DFT results

r2SCAN+rVV10 run on CdHgMg2Te4 (space group I-4, No. 82) finished: conventional cell volume = 543.8 Å³, number of formula units Z = 2, volume per atom = 33.99 Å³
r²SCAN run on Nb2TiMg (space group P21/m, No. 11) finished: conventional cell volume = 1506 Å³, number of atoms in the cell = 80, volume per atom = 18.82 Å³
r²SCAN run on YbGeTeO6 (space group P312, No. 149) finished: conventional cell volume (9 atoms) = 112.5 Å³
PBEsol run on V8Ga2PbSi (space group I4/mmm) finished: conventional cell volume = 334.8 Å³, number of atoms in the cell = 24
r²SCAN run on ordered Sr0.2Ca0.8O (space group C2/m, No. 12) finished: conventional cell volume = 288.8 Å³, number of atoms in the cell = 20
r²SCAN run on ordered Mg0.5Cd1.5B2O5 (space group P1, No. 1) finished: conventional cell volume (18 atoms) = 193.1 Å³, volume per atom = 10.73 Å³
r²SCAN run on Ta2O5 (space group Pmm2, No. 25) finished: conventional cell volume = 174.5 Å³, number of formula units Z = 2
HSE06+D3(BJ) run on Sn2HfS4Se2 (space group P-3m1, No. 164) finished: conventional cell volume = 202.9 Å³, number of formula units Z = 1
PET-MAD-S 1.6+D3(BJ) (machine-learned potential) run on SrPbCl4 (space group P4/nmm) finished: conventional cell volume (Z = 2) = 326.6 Å³, volume per atom = 27.21 Å³
PBEsol run on Nb5N6 (space group P63/mcm, No. 193) finished: conventional cell volume = 239.8 Å³, number of atoms in the cell = 22, volume per atom = 10.90 Å³
r2SCAN+U run on CoP4O12 (space group P21, No. 4) finished: conventional cell volume = 485.9 Å³, number of atoms in the cell = 34
r²SCAN run on MnThC (space group P42/mmc, No. 131) finished: conventional cell volume (6 atoms) = 108.8 Å³
r²SCAN run on LiCdScCl6 (space group P-31c) finished: conventional cell volume = 421.6 Å³, number of formula units Z = 2
PBE run on InSc4N5 (space group R-3m, No. 166) finished: conventional cell volume (hexagonal axes) = 355.0 Å³, number of formula units Z = 3
r²SCAN run on CoMn2O4 (space group I41/amd) finished: conventional cell volume (Z = 4) = 298.8 Å³, volume per atom = 10.67 Å³
PBE run on KCuF2 (space group P4/mmm) finished: conventional cell volume = 63.01 Å³, number of atoms in the cell = 4, volume per atom = 15.75 Å³
PBEsol run on WNb2Ti3N6 (space group Cmmm, No. 65) finished: conventional cell volume = 236.3 Å³, number of formula units Z = 2
PBE run on CoCrB2 (space group Pmmn, No. 59) finished: conventional cell volume = 64.56 Å³, number of formula units Z = 2
MS2 run on 2H-ZnSe finished: conventional cell volume (4 atoms) = 90.35 Å³
r²SCAN run on Ta2Cs3As4O12Cl (space group P-3, No. 147) finished: conventional cell volume = 458.0 Å³, number of atoms in the cell = 22
r²SCAN run on Ag3SbS2Se2 (space group C2, No. 5) finished: conventional cell volume = 412.0 Å³, number of atoms in the cell = 16
PBE run on HfAs (space group Fm-3m, No. 225) finished: conventional cell volume (Z = 4) = 159.1 Å³, volume per atom = 19.89 Å³
LDA run on open-framework Si (Si24) (space group Cmcm, No. 63) finished: conventional cell volume (24 atoms) = 509.7 Å³
LDA run on Ag3CrTe4 (space group P-43m, No. 215) finished: conventional cell volume = 247.1 Å³, number of formula units Z = 1
PBEsol run on BiNb2Zr2Sb (space group Cmcm, No. 63) finished: conventional cell volume (24 atoms) = 508.3 Å³
PBEsol run on NbTaC2 (space group Imma, No. 74) finished: conventional cell volume = 351.0 Å³, number of formula units Z = 8, volume per atom = 10.97 Å³
r²SCAN run on SrCaCd4Se6 (space group C2) finished: conventional cell volume = 595.9 Å³, number of atoms in the cell = 24
PBE run on Mo2Mn2Ni4P3 (space group Pmmn) finished: conventional cell volume (Z = 2) = 263.8 Å³
PBEsol run on orthorhombic BaSi2 (space group Pnma, No. 62) finished: conventional cell volume = 672.5 Å³, number of atoms in the cell = 24
r2SCAN+rVV10 run on HgBaS2 (space group Pmc21, No. 26) finished: conventional cell volume (Z = 4) = 444.5 Å³
PBEsol run on Sn2TiO4 (space group P42/mbc, No. 135) finished: conventional cell volume (28 atoms) = 424.5 Å³
PBEsol run on AlAg2Zn2As (space group P4mm, No. 99) finished: conventional cell volume (Z = 1) = 101.6 Å³